{"formula": "K₄Y₃ThS₈", "sg": "R3̄m", "xc": "r2SCAN+rVV10", "visible light transmittance of a 10 nm film [%]": 95, "spectral width of the hyperbolic regime [eV]": 0.00, "avg. Im ε_inter for λ from 800 to 2500 nm": 0.36}
{"formula": "Li₄Mg₂HgGa", "sg": "P4̄m2", "xc": "r²SCAN", "visible light transmittance of a 10 nm film [%]": 52, "spectral width of the hyperbolic regime [eV]": 0.00, "avg. Im ε_inter for λ from 800 to 2500 nm": 28}
{"formula": "LaY₂AlN", "sg": "P4/mmm", "xc": "r²SCAN", "visible light transmittance of a 10 nm film [%]": 26, "spectral width of the hyperbolic regime [eV]": 0.00, "avg. Im ε_inter for λ from 800 to 2500 nm": 14}